First-principles data

Q: What does r2SCAN meta-GGA give for Ca₂Pt₇Al₁₂ intermetallic (P6̄)?
A: The shortest Pt–Al bond length is 2.51 Å, the shortest Ca–Pt bond length is 3.16 Å and the shortest Ca–Al bond length is 3.20 Å.

Q: What does r2SCAN meta-GGA give for Mn₂Fe₄GeSi (R3̄m)?
A: The shortest Mn–Fe bond length is 2.41 Å, the shortest Fe–Si bond length is 2.45 Å and the shortest Fe–Ge bond length is 2.48 Å.